DFT results

Crystal  Symmetry  System  Functional  Remark  Result  measured
MgPdPt2B  No. 123  -  DFT (r2SCAN)  -  L* 82; color coordinate a* -4; CIELAB b* 5; chroma (C*_ab) 6  -
UBr4Cl  No. 2  -  r2SCAN+rVV10 shifted to the HSE06 gap  -  refractive index n at 50° from [100] (λ = 589 nm) 2.08; index of refraction at 589 nm almost perpendicular to the ab-plane 2.12; index of refraction at 589 nm along a principal axis tilted 25° from b 2.14  -
BaTiO3  No. 11  (0 0 1) surface, 18.9 Å film  r2SCAN+rVV10+SOC  -  computed E_gap 4.2 eV  bulk BaTiO3 (tetragonal, P4mm): band gap = 3.2 eV
AgHg5O6  No. 2  -  r2SCAN+rVV10  -  electron effective mass parallel to the layers 1.3 m_0; electron DOS effective mass 2.2 m_0; N_C (300 K) 8.3e+19 per cm³; energy separation to the next conduction band of the same spin 0.53 eV; effective hole mass 2.8 m_0; in-plane hole effective mass 2.2 m_0  -
ordered Cd0.8Zn0.2Se  No. 160  dysprosium-for-cadmium substitution (Dy(Cd)), site 3a at 0 0 0  r2SCAN+rVV10 with HSE06 band edges  4f levels left out  (1+/0) thermodynamic transition level above the valence band edge 1.55 eV; (1+/0) thermodynamic transition level below the conduction band edge 0.02 eV  -
NaGaSiO4  No. 33  -  DFT (r2SCAN)  -  hole self-trapping energy 0.86 eV; single-particle level of the hole polaron measured from the VBM 2.20 eV; depth of the self-trapped hole level on O 2.20 eV  -
Ag3NiF6  No. 14  -  r2SCAN+U  -  E_above_hull 12 meV per atom; crystallographic density D_x 6.16 g cm⁻³  -
NiCr2Ti3(PO4)6  No. 1  -  r2SCAN+U  -  C11 197 GPa; C12 108 GPa; C13 87.8 GPa; C22 203 GPa; C23 91.7 GPa; C33 194 GPa  -
KV3O7  No. 12  -  r2SCAN+U shifted to the HSE06 gap  -  refractive index along the b axis at 589 nm 2.17; refractive index at 589 nm at 48° to the c axis 2.31; refractive index n at 10° from [100] (λ = 589 nm) 2.73  -
NbV3Te8  No. 8  -  r2SCAN+rVV10  -  C44 10.3 GPa; C55 9.1 GPa; C66 26.3 GPa; C15 -0.4 GPa; C25 0.9 GPa; C35 0.0 GPa  -
ScVTe2O8  No. 14  zirconium-for-scandium substitution (Zr(Sc))  hybrid DFT (HSE06)  further charges may be stable  (1+/0) thermodynamic transition level above the valence band edge 2.89 eV; (1+/0) thermodynamic transition level below the conduction band edge 1.10 eV  -
La4O4S3  No. 38  -  DFT (r2SCAN)  -  mean on-site interatomic force constant (IFC) for La 191 N/m; mean on-site interatomic force constant (IFC) for O 134 N/m; mean on-site interatomic force constant (IFC) for S 94 N/m  -
LaTi3Ta3N10  No. 38  -  DFT (r2SCAN)  -  crystallographic density D_x 7.69 g cm⁻³; formation energy with respect to competing phases 84 meV per atom; atomisation energy per atom 6.70 eV/atom  -
film of C(0001) (P63/mmc) on YCu5(0001) (P6/mmm)  -  -  r2SCAN+rVV10  -  W_sep 1.03 J/m²; minimum interfacial distance 2.21 Å; contact potential across the interface 0.31 eV  -
SrNi3In2  P6/mmm  -  DFT (r2SCAN)  -  Bader partial charge averaged over Sr sites 1.34 e; Bader partial charge averaged over Ni sites -0.46 e; Bader partial charge averaged over In sites 0.01 e  -
NASICON-type AgSn2(PO4)3  -  neutral oxygen-site vacancy (V(O)), site 36f at 0.03 0.21 0.19, O-rich  DFT (r2SCAN)  -  energy of formation with atoms fixed at their unrelaxed positions 5.06 eV; change in net magnetisation 0.0 μ_B  -
stannite Cu2CdSnSe4  -  tin-on-copper antisite defect (Sn(Cu)), in the growth that favours it most  r2SCAN with HSE06 band edges  further charges may be stable  defect formation energy of the +3 charge state for E_F at the valence band edge 0.44 eV; defect formation energy of the +2 charge state for E_F at the valence band edge 0.61 eV; defect formation energy of the +1 charge state for E_F at the valence band edge 0.96 eV; defect formation energy of the 0 charge state for E_F at the valence band edge 1.56 eV  -
K6PbGeSe6  Cm  -  PET-MAD-S 1.6 (machine-learned potential)  -  incompressibility 17 GPa  -
FeCo3Ni4  No. 71  on the lattice of FePt3Ni4  vdW-DF2  -  density of states N(E) averaged over approximately E_F ± 0.2 eV 1.299 states/eV per atom; spin polarization P close to the Fermi level -75.61 %; maximum local spin moment 2.881 μ_B  -
Ag4HgGe2S7  No. 9  germanium-site vacancy (V(Ge)), site 4a at 0.35 0.33 0.78, in the growth that favours it most  r2SCAN with HSE06 band edges  further charges may be stable  defect formation energy of the -4 charge state for E_F at the valence band edge 7.07 eV  -
BaSn2O5  Cmcm  -  hybrid DFT (HSE06)  -  computed direct band gap 3.52 eV; computed E_g (with SOC) 3.09 eV; crystallographic density D_x 6.47 g cm⁻³; formation energy with respect to competing phases 126 meV per atom  -
ScInZr4N6  No. 12  -  HISS  -  density of states N(E) averaged over approximately E_F ± 0.4 eV 0.161 states/eV per atom; alloy formation enthalpy from the P-3m1 parent compounds ScZr2N3 and InZr2N3 15.43 meV per atom  -
ZnPtS2  P42/mmc  -  DFT (r2SCAN)  -  modulus of rigidity (G) 27 GPa; modulus of elasticity in tension 76 GPa  -
ThAu2Sn  Fm-3m  -  DFT (r2SCAN)  -  incompressibility 110 GPa  -